Calculated properties

Bi2CoHf4 in I4/mcm, (110) facet by the study of adsorption in HSE06 (starting from r2SCAN's structures) → HSE06 adsorption energy of O -2.816 eV